Simulation summary

We ran r²SCAN+U on rhombohedral Rh2AlFeO6 [R3, rhombohedral] and found that its B0 is 240 GPa.
We ran DFT-r2SCAN on tetragonal Cu3Zr4 [I4/mmm, tetragonal] and found that its lightness (L*) is 81, its CIELAB a* (+ red, − green) is -2, its b* value is 0.00 and its CIELAB chroma is 2.
When monoclinic C14H20BN [P2_1/m, monoclinic] is calculated with r²SCAN+rVV10, the conduction-band effective mass is 12.00 mₑ.
When TaWO5 [P21/m] is calculated with r²SCAN+U (remark: the magnetic order is undecided), the maximum atomic magnetic moment μ_max is 0.37 μ_B, the μ_0M_s is 0.12 T and the lowest energy among non-FM spin configurations, referenced to FM is 0.0 meV per magnetic atom.
We ran DFT-r2SCAN on TiCuZn2 [P4/mmm] and found that its calculated band gap is 0.00 eV.
We ran r²SCAN with HSE06 band edges on the Vac_O defect in double perovskite MoZnSr2O6 [I4/m, tetragonal] (Wyck. 8h, x/a = 0.22, y/b = 0.3, z/c = 0, allowed chemical potentials that minimize the defect's E_f) (remark: further charges may be stable) and found that its E_f(q = +2, EF = E_VBM) is -5.13 eV and its E_f(q = +1, EF = E_VBM) is -2.37 eV.
When tetragonal Sc2BaAs2O [P4/mmm, tetragonal] is calculated with DFT-r2SCAN, the Ba 5d PDOS at EF (states/eV/Ba atom) is 0.061, the Sc 3d PDOS at EF (states/eV/Sc atom) is 0.21, the As 4s PDOS at EF (states/eV/As atom) is 0.002, the As 4p PDOS at EF (states/eV/As atom) is 0.17 and the O 2p PDOS at EF (states/eV/O atom) is 0.019.
We ran DFT-HSE06 on cubic MgTe [Pm-3n, cubic] and found that its calculated band gap is 3.03 eV. When MgTe (zincblende, F-43m) is measured, the band gap is 3.4 eV (direct, low temperature).